Calculated properties

Q: What does r2SCAN give for Al3BC3 (P-3c1, no. 165)?
A: The cell volume V is 478.0 Å³, the number of formula units Z is 6 and the volume per atom is 11.38 Å³.